DFT results

Within DFT (r2SCAN), Ni21Mg2P6 (space group Fm-3m, No. 225) is found to have a plasma frequency of 2.18 eV, an rms electron group velocity at EF of 2.19 ×10⁵ m/s and a bulk resistivity × electron mean free path of 25.3 ×10⁻¹⁶ Ω m².
ZrCrSi (space group I4/mmm) was studied in DFT (r2SCAN), where its plasma frequency equals 3.19 eV, its rms electron group velocity at EF equals 3.83 ×10⁵ m/s, its bulk resistivity × electron mean free path equals 19.4 ×10⁻¹⁶ Ω m², its ħω_p,min equals 2.40 eV, its Drude plasma energy (maximum over directions) equals 3.52 eV and its product of resistivity and electron mean free path along the most favourable axis equals 15.8 ×10⁻¹⁶ Ω m².
GaCuRuMg (space group Pmmm, No. 47) was studied in DFT (r2SCAN), where its plasma frequency equals 5.22 eV, its rms electron group velocity at EF equals 6.59 ×10⁵ m/s, its bulk resistivity × electron mean free path equals 12.8 ×10⁻¹⁶ Ω m², its ħω_p,min equals 4.60 eV, its Drude plasma energy (maximum over directions) equals 5.63 eV and its product of resistivity and electron mean free path along the most favourable axis equals 10.7 ×10⁻¹⁶ Ω m².
Ir2ScSi (space group Cmcm, No. 63) was studied in DFT (r2SCAN), where its plasma frequency equals 3.85 eV, its rms electron group velocity at EF equals 3.73 ×10⁵ m/s, its bulk resistivity × electron mean free path equals 13.5 ×10⁻¹⁶ Ω m², its ħω_p,min equals 2.69 eV, its Drude plasma energy (maximum over directions) equals 4.63 eV and its product of resistivity and electron mean free path along the most favourable axis equals 10.8 ×10⁻¹⁶ Ω m².
Within DFT (r2SCAN), Cu4Pd15Sc (space group P4/mmm, No. 123) is found to have a plasma frequency of 4.23 eV, an rms electron group velocity at EF of 3.20 ×10⁵ m/s, a bulk resistivity × electron mean free path of 11.0 ×10⁻¹⁶ Ω m², a ħω_p,min of 3.71 eV, a Drude plasma energy (maximum over directions) of 4.47 eV and a product of resistivity and electron mean free path along the most favourable axis of 10.1 ×10⁻¹⁶ Ω m².
Ba2IrZn (space group Amm2) was studied in DFT (r2SCAN), where its plasma frequency equals 3.21 eV, its rms electron group velocity at EF equals 4.48 ×10⁵ m/s, its bulk resistivity × electron mean free path equals 22.7 ×10⁻¹⁶ Ω m², its ħω_p,min equals 1.99 eV, its Drude plasma energy (maximum over directions) equals 4.30 eV and its product of resistivity and electron mean free path along the most favourable axis equals 13.6 ×10⁻¹⁶ Ω m².
Within DFT (r2SCAN), Y3Pt12Ga (space group P4/mmm) is found to have a plasma frequency of 3.54 eV, an rms electron group velocity at EF of 3.38 ×10⁵ m/s, a bulk resistivity × electron mean free path of 15.2 ×10⁻¹⁶ Ω m², a ħω_p,min of 2.39 eV, a Drude plasma energy (maximum over directions) of 3.99 eV and a product of resistivity and electron mean free path along the most favourable axis of 12.2 ×10⁻¹⁶ Ω m².
TaCe6O12 (space group R-3, No. 148) was studied in r²SCAN+U, where its plasma frequency equals 0.21 eV, its rms electron group velocity at EF equals 0.14 ×10⁵ m/s, its bulk resistivity × electron mean free path equals 164 ×10⁻¹⁶ Ω m², its ħω_p,min equals 0.21 eV, its Drude plasma energy (maximum over directions) equals 0.22 eV and its product of resistivity and electron mean free path along the most favourable axis equals 156 ×10⁻¹⁶ Ω m².
InYb2Ge2 (space group P4/mbm, No. 127) was studied in DFT (r2SCAN), where its plasma frequency equals 2.82 eV, its rms electron group velocity at EF equals 2.79 ×10⁵ m/s, its bulk resistivity × electron mean free path equals 18.7 ×10⁻¹⁶ Ω m², its ħω_p,min equals 2.52 eV, its Drude plasma energy (maximum over directions) equals 2.96 eV and its product of resistivity and electron mean free path along the most favourable axis equals 18.1 ×10⁻¹⁶ Ω m².
Within DFT (r2SCAN), In2IrLa6 (space group P-62m, No. 189) is found to have a plasma frequency of 1.94 eV, an rms electron group velocity at EF of 2.02 ×10⁵ m/s, a bulk resistivity × electron mean free path of 29.9 ×10⁻¹⁶ Ω m², a ħω_p,min of 1.56 eV, a Drude plasma energy (maximum over directions) of 2.53 eV and a product of resistivity and electron mean free path along the most favourable axis of 18.5 ×10⁻¹⁶ Ω m².
Within DFT (r2SCAN), RhIrCuSn (space group F-43m) is found to have a plasma frequency of 5.43 eV, an rms electron group velocity at EF of 6.92 ×10⁵ m/s and a bulk resistivity × electron mean free path of 12.6 ×10⁻¹⁶ Ω m².
GaIn8Mg2 (space group P4/mmm, No. 123) was studied in DFT (r2SCAN), where its plasma frequency equals 7.24 eV, its rms electron group velocity at EF equals 11.2 ×10⁵ m/s, its bulk resistivity × electron mean free path equals 11.0 ×10⁻¹⁶ Ω m², its ħω_p,min equals 6.64 eV, its Drude plasma energy (maximum over directions) equals 7.52 eV and its product of resistivity and electron mean free path along the most favourable axis equals 10.3 ×10⁻¹⁶ Ω m².